LaZn11 (I4_1/amd) | r²SCAN | orbital-resolved DOS at EF for La 5d (eV⁻¹ per La atom): 0.78 | orbital-resolved DOS at EF for La 4f (eV⁻¹ per La atom): 0.13 | orbital-resolved DOS at EF for Zn 3d (eV⁻¹ per Zn atom): 0.007
Zr2NiSi (Amm2) | r²SCAN | orbital-resolved DOS at EF for Zr 4d (eV⁻¹ per Zr atom): 1.26 | orbital-resolved DOS at EF for Ni 3d (eV⁻¹ per Ni atom): 0.73 | orbital-resolved DOS at EF for Si 3p (eV⁻¹ per Si atom): 0.27
Sc6Ag2CO (Fm-3m) | r²SCAN | orbital-resolved DOS at EF for Sc 3d (eV⁻¹ per Sc atom): 0.89 | orbital-resolved DOS at EF for Ag 4d (eV⁻¹ per Ag atom): 0.067 | orbital-resolved DOS at EF for C 2p (eV⁻¹ per C atom): 0.029 | orbital-resolved DOS at EF for O 2p (eV⁻¹ per O atom): 0.015
Pt4Cu3Zn (I4/mmm) | r²SCAN | orbital-resolved DOS at EF for Pt 5d (eV⁻¹ per Pt atom): 0.40 | orbital-resolved DOS at EF for Cu 3d (eV⁻¹ per Cu atom): 0.21 | orbital-resolved DOS at EF for Zn 3d (eV⁻¹ per Zn atom): 0.008
Rh3Pt2B2 (C2/m) | r²SCAN | orbital-resolved DOS at EF for Rh 4d (eV⁻¹ per Rh atom): 1.33 | orbital-resolved DOS at EF for Pt 5d (eV⁻¹ per Pt atom): 0.75 | orbital-resolved DOS at EF for B 2p (eV⁻¹ per B atom): 0.097
Ca2CuNiN2 (Pmmm) | r²SCAN | orbital-resolved DOS at EF for Ca 3d (eV⁻¹ per Ca atom): 0.070 | orbital-resolved DOS at EF for Cu 3d (eV⁻¹ per Cu atom): 0.030 | orbital-resolved DOS at EF for Ni 3d (eV⁻¹ per Ni atom): 0.68 | orbital-resolved DOS at EF for N 2p (eV⁻¹ per N atom): 0.21
Sc6Co5Rh (Cmmm) | r²SCAN | orbital-resolved DOS at EF for Sc 3d (eV⁻¹ per Sc atom): 0.21 | orbital-resolved DOS at EF for Co 3d (eV⁻¹ per Co atom): 0.12 | orbital-resolved DOS at EF for Rh 4d (eV⁻¹ per Rh atom): 0.12
Au9Ga2Bi (P6/mmm) | r²SCAN | orbital-resolved DOS at EF for Au 5d (eV⁻¹ per Au atom): 0.069 | orbital-resolved DOS at EF for Ga 4s (eV⁻¹ per Ga atom): 0.11 | orbital-resolved DOS at EF for Ga 4p (eV⁻¹ per Ga atom): 0.32 | orbital-resolved DOS at EF for Bi 6s (eV⁻¹ per Bi atom): 0.021 | orbital-resolved DOS at EF for Bi 6p (eV⁻¹ per Bi atom): 0.47
Zr3Cu2Zn9 (Immm) | r²SCAN | orbital-resolved DOS at EF for Zr 4d (eV⁻¹ per Zr atom): 1.08 | orbital-resolved DOS at EF for Cu 3d (eV⁻¹ per Cu atom): 0.086 | orbital-resolved DOS at EF for Zn 3d (eV⁻¹ per Zn atom): 0.012
Y2FeSi2 (Immm) | r²SCAN | orbital-resolved DOS at EF for Y 4d (eV⁻¹ per Y atom): 0.52 | orbital-resolved DOS at EF for Fe 3d (eV⁻¹ per Fe atom): 0.70 | orbital-resolved DOS at EF for Si 3p (eV⁻¹ per Si atom): 0.12
Sr3AuN (Pm-3m) | r²SCAN+rVV10 | orbital-resolved DOS at EF for Sr 4d (eV⁻¹ per Sr atom): 0.46 | orbital-resolved DOS at EF for Au 5d (eV⁻¹ per Au atom): 0.030 | orbital-resolved DOS at EF for N 2p (eV⁻¹ per N atom): 0.15
SrNi2In5 (Immm) | r²SCAN | orbital-resolved DOS at EF for Sr 4d (eV⁻¹ per Sr atom): 0.23 | orbital-resolved DOS at EF for Ni 3d (eV⁻¹ per Ni atom): 0.36 | orbital-resolved DOS at EF for In 5s (eV⁻¹ per In atom): 0.036 | orbital-resolved DOS at EF for In 5p (eV⁻¹ per In atom): 0.22